r²SCAN predicts that Ca3EuN2I2 (P3m1) has a total spin moment of 7.00 μB per formula unit.
revPBE+D3 gives NaCl-type CeN a total spin moment of 0.23 μB per formula unit.
AM05 predicts that Fe2AlB2 (Cmmm) has a total spin moment of 2.40 μB per formula unit.
r2SCAN+rVV10 gives CsNaAl2Te2S2 (C2/c) a total spin moment of 0.00 μB per formula unit.
r2SCAN+rVV10 predicts that Ni11Ge2Te4 (P4mm) (remark: the magnetic order is undecided) has a total spin moment of 0.39 μB per formula unit.
r2SCAN+rVV10 gives CsCuHfS3 (Cmcm) a total spin moment of 0.00 μB per formula unit.
r²SCAN gives rhombohedral alite (Ca3SiO5) a total spin moment of 0.00 μB per formula unit.
HSE predicts that Sr3Sc4O9 (R3) has a total spin moment of 0.00 μB per formula unit.
r²SCAN predicts that ScTiVN3 (P3m1) has a total spin moment of 0.00 μB per formula unit.
GGA-PBEsol predicts that AgCuS (Pnma) has a total spin moment of 0.00 μB per formula unit.
r²SCAN gives HfW4C5 (R-3m) a total spin moment of 0.00 μB per formula unit.
r²SCAN gives Ti10GaSb5 (I422) a total spin moment of 0.78 μB per formula unit.
r²SCAN predicts that AuIrO4 (C2/c) has a total spin moment of 0.00 μB per formula unit.
r²SCAN predicts that Fe2Ni5Pd2 (C2/m) has a total spin moment of 10.42 μB per formula unit.
GGA-PBEsol predicts that Na20Sr6Pt3 (P-3) has a total spin moment of 0.00 μB per formula unit.
r2SCAN+U predicts that NiAl2O5 (P4/mmm) has a total spin moment of 2.60 μB per formula unit.
HSE06+D3(BJ) predicts that TiVI6 (P-31m) (remark: not the ground state) has a total spin moment of 3.00 μB per formula unit.
GGA-PBE gives RhCo (P3m1) (remark: another spin order may be lower) a total spin moment of 1.85 μB per formula unit.
r2SCAN+U predicts that BaNi2Sc8O15 (Cmc2_1) has a total spin moment of 0.00 μB per formula unit.
r2SCAN+rVV10 predicts that MnCuZnP2 (P2_1) has a total spin moment of 0.00 μB per formula unit.
PBE+U predicts that NbNi5O8 (C2/m) (remark: another spin order may be lower) has a total spin moment of 0.99 μB per formula unit.
r²SCAN predicts that RbCr(CO3)2 (R-3) (remark: the magnetic order is undecided) has a total spin moment of 3.0 μB per formula unit.
r²SCAN gives Tc3Co (R-3m) (remark: the magnetic order is undecided) a total spin moment of 0.6 μB per formula unit.
r²SCAN gives Ti4Cd3 (P6/mmm) (remark: doubtful) a total spin moment of 0.07 μB per formula unit.